With the study of adsorption in HSE06+D4 (starting from r²SCAN's structures), we obtain for the (001) surface of K2UO4 (I4/mmm) (slab: large) a HSE06-D4 adsorption energy of CO of -0.18 eV.

With the study of adsorption in HSE06+D4 (starting from r²SCAN+rVV10's structures), we obtain for tetragonal AgUF6(110) surface (P42/mcm) a HSE06-D4 adsorption energy of CO of -0.57 eV.